| Compound | Symmetry | Method | Result |
|---|---|---|---|
| Ga1 Hf1 Pt2 | P63/mmc, hexagonal | r2SCAN meta-GGA | unit cell volume (8 atoms) 136.0 Å³ |
| F2 O2 Sr2 | C2/m, monoclinic | r2SCAN meta-GGA | conventional cell volume (Z = 2) 188.4 Å³; volume per atom 15.70 Å³ |
| zinc cobaltite (ZnCo2O4) | Fd-3m, cubic | revPBE | unit cell volume (Z = 8) 553.3 Å³ |
| Al1 As2 Ga4 N3 | P1, triclinic | PET-OMat-S+D3(BJ) (machine-learned potential) | conventional cell volume (10 atoms) 150.9 Å³ |
| Nb8Mn | I4/mmm | DFT (PBEsol) | unit cell volume 299.8 Å³; number of formula units Z 2 |
| Ag3 Bi1 | Pmmn, orthorhombic | r2SCAN meta-GGA | volume of the conventional unit cell 165.1 Å³; number of formula units Z 2 |
| Pt2Cu2Ga | R-3m | r2SCAN meta-GGA | unit cell volume (hexagonal axes) 208.0 Å³; number of formula units Z 3 |
| Al1 Ni1 O2 | P63/mmc, hexagonal | r2SCAN meta-GGA | unit cell volume 77.68 Å³; number of atoms in the cell 8 |
| Na4Be4AsP3 | Imm2 | r2SCAN meta-GGA | unit-cell volume (24 atoms) 418.9 Å³; volume per atom 17.46 Å³ |
| Cu2 Ni1 Rh1 | Pmm2, orthorhombic | optPBE-vdW | unit cell volume (Z = 1) 50.07 Å³ |
| SrCaIr2 | Pmc21 | PET-OMAD-S (machine-learned potential) | cell volume V (8 atoms) 204.8 Å³; volume per atom 25.60 Å³ |
| C2 Hf1 Mo2 Nb1 | P3m1, trigonal | DFT (PBE) | unit cell volume (6 atoms) 83.00 Å³ |